First-principles data

r²SCAN predicts that B4MoTi3 (space group No. 6) has a unit cell volume (8 atoms) of 83.28 Å³.

r2SCAN-L predicts that AgTaO3 (space group C2/m) has a unit cell volume of 577.8 Å³, a number of formula units Z of 8 and a volume per atom of 14.45 Å³.

PET-OMAD-S (machine-learned potential) predicts that CdMg3Te8Zn4 (space group No. 156) has a unit cell volume of 491.2 Å³, a number of formula units Z of 1 and a volume per atom of 30.70 Å³.

GGA-PBEsol gives AgGaSTe (space group No. 160) a unit cell volume (hexagonal axes) of 245.4 Å³ and a number of formula units Z of 3.

LDA gives CdPb5S5Se (space group No. 156) a unit cell volume of 288.6 Å³ and a number of atoms in the cell of 12.

GGA-PBE predicts that Al4IrSi2Sr (space group No. 123) has a unit cell volume of 150.0 Å³, a number of formula units Z of 1 and a volume per atom of 18.75 Å³.

GGA-PBEsol predicts that As2EuPt (space group No. 63) has a unit cell volume of 331.6 Å³ and a number of formula units Z of 4.

GGA-PBE gives MgZn2O3 (space group P3m1) a unit cell volume (12 atoms) of 147.5 Å³.

r2SCAN+U predicts that CuO4ScTi (space group No. 12) has a unit cell volume of 387.5 Å³ and a number of atoms in the cell of 28.

r²SCAN gives DyBi (space group Fm-3m) a unit cell volume of 250.0 Å³, a number of formula units Z of 4 and a volume per atom of 31.25 Å³.

r2SCAN+rVV10 gives Ag2ISr2 (space group No. 166) a unit cell volume (hexagonal axes) of 493.9 Å³ and a number of formula units Z of 3.

GGA-PBEsol predicts that NaLuSe2 (space group R-3m) has a unit cell volume (hexagonal axes) of 287.7 Å³, a number of formula units Z of 3 and a volume per atom of 23.98 Å³.